Computed values

Calculations on Al vacancy in Sr3AlAs3 (Cmce) with r2SCAN+rVV10 with HSE06 band edges (remark: further charges may be stable) yield a number of unpaired electrons (q = +3) of 0.00, a number of unpaired electrons (q = +1) of 0.00, a number of unpaired electrons (q = -2) of 1 and a number of unpaired electrons (q = -3) of 0.00.